Calculated properties

1. Ti-Ta-Mo-Cu compound Ti2TaMoCu2 (space group #99): hybrid DFT (HSE06) near-Fermi-level density of states (DOS, window half-width ≈ 0.2 eV) 0.604 states/eV per atom